VCrCoO₇ (P1) was studied in r2SCAN+U, where its volume equals 13.2 Å³/atom.